At the r2SCAN+rVV10 level, CrSb3 [Im-3] shows a unit cell volume of 853.8 Å³ and a number of atoms in the cell of 32.

According to HISS, Ag6Ga [C2/m] has a unit cell volume (Z = 2) of 244.1 Å³.